Computed values

- cubic PtRu (space group #221): WC unit cell volume 29.24 Å³, number of atoms in the cell 2
- cubic Nb (space group #229): PBEsol cell volume V (2 atoms) 34.86 Å³
- trigonal Ni$_9$GeIr$_4$Te$_{25}$ (space group #143): r²SCAN unit-cell volume 945.8 Å³, number of formula units Z 1
- trigonal GeTeS (space group #164): r2SCAN+rVV10 cell volume V 141.6 Å³, number of atoms in the cell 6
- Ir2Cu4Al9 (space group P-3m1): SevenNet-0 (machine-learned potential) cell volume (Z = 1) 230.7 Å³
- K2NiF4-type CdRb$_2$Cl$_4$: r²SCAN unit cell volume (14 atoms) 442.7 Å³
- kotulskite (PdTe): PET-MAD-S 1.6 (machine-learned potential) volume of the conventional unit cell (4 atoms) 87.60 Å³, volume per atom 21.90 Å³
- tetragonal Al$_3$Ni$_2$Ru (space group #123): MS1 cell volume 73.98 Å³, number of formula units Z 1, volume per atom 12.33 Å³
- monoclinic CuAg$_2$F$_6$ (space group #14): r2SCAN+U unit cell volume 264.6 Å³, number of atoms in the cell 18, volume per atom 14.70 Å³
- rhombohedral TiZnCSe (space group #160): r²SCAN volume of the unit cell (hexagonal axes, 12 atoms) 212.8 Å³, volume per atom 17.74 Å³
- trigonal Zr$_2$GeSiO$_8$ (space group #143): rigid-ion Morse (force field) conventional cell volume 304.6 Å³, number of atoms in the cell 12, volume per atom 25.39 Å³
- O3-TiNaO$_2$ (space group #166): PBEsol unit cell volume (hexagonal axes) 124.6 Å³, number of atoms in the cell 12